HgZnSeTe (No. 31), +1% uniaxial strain parallel to [100] | r²SCAN | longest Hg bond length in the first coordination shell: 2.819 Å | average transverse strain: -0.316 %